Computed values

Task: estimate the r2SCAN with spin–orbit coupling result for rhombohedral Bi6GeTe10 (R-3m, No. 166) (remark: The undoped crystal's own electrons and holes change the coefficient by 10 μV/K or more up to 10¹⁹ per cm³ at 300 K, up to 10²⁰ at 600 K and up to 10²⁰ at 900 K, and the second set's often at heavier doping and lower temperature too. Those values, of which some even have their sign reversed, hang on the gap, and on giving electrons and holes the same relaxation time. r2SCAN usually makes a gap too narrow. HSE06 gives these bands a gap of 0.02 eV).
Answer: undoped thermopower at room temperature with ∇T along a -21 μV/K, undoped thermopower at 600 K with ∇T along a -15 μV/K and undoped thermopower at 900 K with ∇T along a -35 μV/K

Q: What does r²SCAN give for LaPdSi3 (I4mm)?
A: The g(E_F) is 0.25 per eV per atom.

Task: estimate the r²SCAN result for the (001) surface of K2CuF4 (Cmce) (ending in F over K2CuF2).
Answer: displacement of surface fluorine atoms away from the middle of the slab -0.17 angstrom

Task: estimate the r2SCAN+rVV10 with HSE06 band edges result for an Ag vacancy (VAg) in orthorhombic Ag2GeTe2S (Cmc21, No. 36) (under the most favorable growth conditions for the defect).
Answer: charge-state 0 formation energy (E_F at the VB maximum) 0.47 eV and charge-state -1 formation energy (E_F at the VB maximum) 0.52 eV

Q: What does r2SCAN+U give for monoclinic GeMo2O8 (C2/m, No. 12) (non-spin-polarized)?
A: The density is 4.05 g/cc.

Task: estimate the PBEsol result for orthorhombic BaLuCuTe3 (Cmcm, No. 63).
Answer: electron band mass 0.47 mₑ

Q: What does r2SCAN+rVV10 give for I-42d ZnGeAs2(101) on P63mc BeO(10-10)?
A: The work of separation is 0.45 J/m^2, the shortest film–substrate distance is 2.04 angstrom and the interface dipole potential is 0.46 eV.

Task: estimate the r2SCAN with HSE06 band edges result for Cl on O's site in W2O3(PO4)2 (Pnma) (site 4c at 0.49 0.25 0.11) (remark: further charges may be stable).
Answer: FWHM at room temperature of the luminescence from hole capture by a centre of charge 0 0.62 eV

Q: What does r2SCAN+U give for orthorhombic NiCoGeO4 (Imma, No. 74) (absolute temperature 600 K)?
A: The a-axis lattice thermal conductivity is 13 W m-1 K-1, the lattice thermal conductivity κ_l in the b direction is 13 W m-1 K-1 and the κ_L along c is 13 W m-1 K-1.

Task: estimate the PBEsol on HSE06 bands with spin–orbit coupling result for orthorhombic MgCdSTe (Pmm2, No. 25) (remark: doubtful).
Answer: directionally averaged electron mobility at room temperature 320.0 cm²/Vs, 300 K electron mobility averaged within the strain plane 311.2 cm²/Vs, μ_e at room temperature (⊥ strained plane) 337.6 cm²/Vs, μ_h (300 K, directional average) 53.50 cm²/Vs, in-plane averaged hole mobility μ_h (strained plane, T = 300 K) 68.01 cm²/Vs and hole mobility perpendicular to the strained plane at room temperature 24.49 cm²/Vs

Q: What does r2SCAN+rVV10 give for R3m Sb2TeSe2(0001) with a P21 HfZrO4(001) [ferroelectric hafnia (100)] overlayer?
A: The work of separation is 0.316 J/m^2 and the shortest film–substrate distance is 3.23 angstrom.

Q: What does PET-MAD-S 1.6 (machine-learned potential) give for tetragonal MoNb2CN2 (I4/mmm, No. 139)?
A: The cell volume per atom is 10.9 Å^3/atom.

Task: estimate the r2SCAN+rVV10 result for triclinic C6H20Br2N2O2 (P-1, No. 2).
Answer: single-crystal elastic constant C11 25.2 GPa, single-crystal elastic constant C12 13.6 GPa, single-crystal elastic constant C13 11.0 GPa, single-crystal elastic constant C22 31.9 GPa, single-crystal elastic constant C23 7.8 GPa and single-crystal elastic constant C33 30.1 GPa

Task: estimate the PBEsol result for tetragonal Li4OBr2 (I4/mmm, No. 139).
Answer: hole conductivity effective mass (directional harmonic mean) 1.630 mₑ

Task: estimate the r2SCAN+rVV10 result for the (105) face of tetragonal Ag3InGa2Se6 (I-4, No. 82) (top layer Ag, then Se, from the bulk band edges).
Answer: CBM depth below vacuum 4.93 eV

Q: What does r2SCAN+rVV10 with HSE06 band edges give for an interstitial H atom (H(i)) in orthorhombic Rb2Pt3S4 (Fmmm, No. 69)?
A: The zero-phonon energy for hole capture at a centre of charge 0 is 1.50 eV, the d_FC (hole capture, initial charge state 0) is 0.36 eV, the mean energy of the phonons coupled to hole capture by a centre of charge 0 is 48 meV, the lower bound on the Huang–Rhys factor S for hole capture in charge state 0 is 7.4, the classical hole capture barrier (q = 0) is 0.92 eV and the peak photon energy emitted if hole capture by the 0 charge state is radiative is 1.15 eV.

Task: estimate the RPBE result for the (10-10) face of trigonal La2Au6Sn (P-3m1, No. 164).
Answer: adsorption energy of COOH calculated with the RPBE functional -0.50 eV, adsorption energy of HCOO calculated with the RPBE functional -1.51 eV and COOH adsorption energy minus HCOO adsorption energy using the RPBE functional 1.010 eV

Q: What does r²SCAN give for tetragonal MoPt6Ga (P4/mmm, No. 123)?
A: The magnetization is 0.11 T and the electron spin polarisation at ε_F is 44 %.

Q: What does r²SCAN give for tetragonal ScPt2Cu (I4/mmm, No. 139)?
A: The 3d-projected local density of states at the Fermi level per eV per scandium atom is 0.38, the 5d-projected local density of states at the Fermi level per eV per platinum atom is 0.17 and the 3d-projected local density of states at the Fermi level per eV per copper atom is 0.067.

Task: estimate the r²SCAN result for orthorhombic La2PtGa3 (Fmmm, No. 69).
Answer: g(E_F) 0.83 per eV per atom

Q: What does r²SCAN give for tetragonal Sr4Tc3O10 (I4/mmm, No. 139)?
A: The energy separation to the next valence band of the same spin is 0.04 eV.

Q: What does r²SCAN give for hexagonal Zr6AuSb2 (P-62m, No. 189)?
A: The ⟨q_Bader⟩(Zr) is 1.05 e, the ⟨q_Bader⟩(Au) is -2.49 e and the ⟨q_Bader⟩(Sb) is -1.89 e.

Q: What does HSE06 give for stillwellite-type PbBPO5 (1.5 GPa)?
A: The ΔV/V_0 is -1.482 %.

Q: What does r²SCAN give for trigonal Cs3KCd2F9 (P-3m1, No. 164)?
A: The mean-field ordering temperature is 213 K, the θ_CW is 209 K and the magnon bandwidth is 1580 meV.